We ran r2SCAN on hafnium nitride (HfN) (space group #194) and found that its E_above_hull is 0.0 meV atom⁻¹, its atomization energy per atom is 7.49 eV per atom, its D(E$_F$) is 0.10 per eV per atom, its band-structure Sommerfeld coefficient γ$_{band}$ is 0.46 mJ/(mol K²), its mass per unit volume is 13.75 g cm⁻³ and its SOC-corrected formation energy is -1.913 eV per atom. Experimentally, HfN (B1, Fm-3m) has a Sommerfeld coefficient of 2.72 mJ/(mol K²) (low-temperature specific heat) and a formation enthalpy of -88.2 kcal/mol (298 K). Experimentally, HfN (Fm-3m) has a cohesive energy of 371 kcal/mol, or 8.04 eV per atom. Experimentally, HfN (cubic, Fm-3m) has a density of 13.9 g/cm³.
When CePr$_3$N$_4$ (space group #65) is calculated with r2SCAN, the E_above_hull is 9 meV atom⁻¹, the D(E$_F$) is 0.55 per eV per atom, the band-structure Sommerfeld coefficient γ$_{band}$ is 10.40 mJ/(mol K²), the mass per unit volume is 7.44 g cm⁻³ and the total magnetization excluding the 4f moments of praseodymium is 0.49 μB per formula unit.
We ran r2SCAN on BiNi2O4 (space group Fd-3m) and found that its E_above_hull is 87 meV atom⁻¹, its atomization energy per atom is 4.38 eV per atom, its D(E$_F$) is 0.31 per eV per atom, its band-structure Sommerfeld coefficient γ$_{band}$ is 5.11 mJ/(mol K²), its mass per unit volume is 7.76 g cm⁻³ and its SOC-corrected formation energy is -1.045 eV per atom.
When CaMg$_3$ (space group #194) is calculated with PET-OMAD-S (machine-learned potential), the entropy at 298.15 K is 139.76 J/(mol K).